DFT results

At the r2SCAN meta-GGA level, TiCo3 (R-3m) shows a nearest neighbours (Co–Co) of 2.44 Å and a nearest neighbours (Ti–Co) of 2.53 Å.
At the r2SCAN+U level, CsAgCeBr5 (C2/c) shows a nearest neighbours (Ag–Br) of 2.69 Å, a nearest neighbours (Ce–Br) of 2.92 Å and a nearest neighbours (Cs–Br) of 3.61 Å.
At the r2SCAN meta-GGA level, ScNiBC (P4/nmm) shows a nearest neighbours (B–C) of 1.48 Å, a nearest neighbours (Ni–B) of 2.05 Å and a nearest neighbours (Sc–C) of 2.22 Å.
At the r2SCAN meta-GGA level, Zr4ZnAlC2 (P-6m2) shows a nearest neighbours (Zr–C) of 2.30 Å, a nearest neighbours (Zr–Zn) of 3.01 Å and a nearest neighbours (Zr–Al) of 3.05 Å.
At the r2SCAN meta-GGA level, NiIrGe (Pnma) shows a nearest neighbours (Ni–Ge) of 2.44 Å and a nearest neighbours (Ir–Ge) of 2.46 Å.
According to r2SCAN meta-GGA, SrMg4Ag (Pmma) has a nearest neighbours (Mg–Ag) of 2.71 Å and a nearest neighbours (Sr–Ag) of 3.21 Å.
According to r2SCAN meta-GGA, MnU2O2Se3 (I4/mmm) has a nearest neighbours (U–O) of 2.34 Å and a nearest neighbours (Mn–Se) of 2.53 Å.
At the r2SCAN+rVV10 level, C32H18F4 (P-1) shows a nearest neighbours (C–H) of 1.08 Å, a nearest neighbours (C–F) of 1.37 Å and a nearest neighbours (C–C) of 1.38 Å.
At the r2SCAN meta-GGA level, Ca3Mg9Zn2 (Immm) shows a nearest neighbours (Mg–Zn) of 2.85 Å, a nearest neighbours (Mg–Mg) of 2.95 Å, a nearest neighbours (Ca–Zn) of 3.17 Å and a nearest neighbours (Ca–Mg) of 3.33 Å.
At the r2SCAN meta-GGA level, Nb5Pd4Au (P4/mmm) shows a nearest neighbours (Au–Au) of 2.81 Å, a nearest neighbours (Nb–Nb) of 2.81 Å and a nearest neighbours (Pd–Pd) of 2.81 Å.
According to r2SCAN+rVV10, K2SnTeSe2 (P-1) has a nearest neighbours (Sn–Se) of 2.48 Å, a nearest neighbours (Sn–Te) of 2.80 Å and a nearest neighbours (K–Se) of 3.30 Å.
At the r2SCAN meta-GGA level, Y2Pt5Cu2Ga (P4/mbm) shows a nearest neighbours (Pt–Cu) of 2.50 Å, a nearest neighbours (Y–Cu) of 2.66 Å and a nearest neighbours (Pt–Ga) of 2.76 Å.
According to r2SCAN meta-GGA, NaVS2F2 (P21/m) has a nearest neighbours (V–F) of 1.85 Å, a nearest neighbours (Na–F) of 2.21 Å, a nearest neighbours (V–S) of 2.28 Å and a nearest neighbours (S–S) of 2.42 Å.
According to r2SCAN meta-GGA, ordered AcW0.5Mo0.5N3 (P4mm) has a nearest neighbours (Mo–N) of 1.77 Å, a nearest neighbours (W–N) of 1.81 Å and a nearest neighbours (Ac–N) of 2.69 Å.
At the r2SCAN meta-GGA level, La6RhIr2Pt (R3) shows a nearest neighbours (La–Rh) of 2.89 Å, a nearest neighbours (La–Ir) of 2.91 Å and a nearest neighbours (La–Pt) of 2.97 Å.
At the r2SCAN meta-GGA level, Fr3AmSb2O6 (P-3m1) shows a nearest neighbours (Sb–O) of 1.95 Å, a nearest neighbours (Am–O) of 2.38 Å and a nearest neighbours (Fr–O) of 3.21 Å.